First-principles data

## BaScPuO6 [P-31c, #163]
r2SCAN+U results
mean Bader charge (Ba): 1.70 e
mean Bader charge (Sc): 2.08 e
mean Bader charge (Pu): 2.74 e
mean Bader charge (O): -1.09 e

## LaMn3Ti4O12 [Im-3, #204]
r2SCAN+U results
interband ε2 (0.5 eV): 6.8
interband ε2 (0.75 eV): 3.8
interband ε2 (1 eV): 0.59
interband ε2 (1.25 eV): 0.19
interband ε2 (1.5 eV): 0.08
interband ε2 (2 eV): 1.4

## InAl3AsSb3 [Cm, #8], (001)-plane biaxial strain: +2%
r2SCAN+D4 results
energy relative to the unstrained cell: 7.075 meV/atom
mean in-plane stress, positive in tension: 1.944 GPa

## BaLa2S4 [Cmcm, #63]
r2SCAN+rVV10 results
distance to the next valence band: 0.04 eV

## YCuF5 [C2/c]
r²SCAN results
energy above hull: 61 meV/atom
cohesive energy: 5.06 eV/atom
density: 4.07 g/cm³

## CaFeSi2O6 [C2/c, #15]
HSE06+D3 results
magnetic moment: 0.40 μB/atom

## MgVP2O7 [P-1, #2]
r2SCAN+U results
elastic constant (C44): 59.8 GPa
elastic constant (C55): 49.8 GPa
elastic constant (C66): 48.7 GPa
elastic constant (C14): -5.6 GPa
elastic constant (C15): 24.1 GPa
elastic constant (C16): -1.5 GPa

## La2PtAu2 [C2/m, #12]
r²SCAN results
colour CIELAB (L*): 71
colour CIELAB (a*): 3
colour CIELAB (b*): 6
colour CIELAB (C*): 7